## PtAg3HgCu3 (#47)
GGA-PBEsol results
unit-cell volume (8 atoms): 119.4 Å³